hafnium zirconium nitride (Hf₃Zr₂N₅) (C2/m)
functional: SevenNet-0 (machine-learned potential)
cell volume: 238.8 Å³
number of formula units Z: 2

MgHgGe₂As₃P (P1)
functional: DFT (PBEsol)
cell volume: 192.3 Å³
number of atoms in the cell: 8

Ni2CuTe6 (C2/m)
functional: r2SCAN+rVV10
cell volume (Z = 2): 409.5 Å³

Nb-Al-W compound Nb₂AlW₁₂ (I4/m)
functional: HSE06 hybrid DFT
cell volume: 478.6 Å³
number of atoms in the cell: 30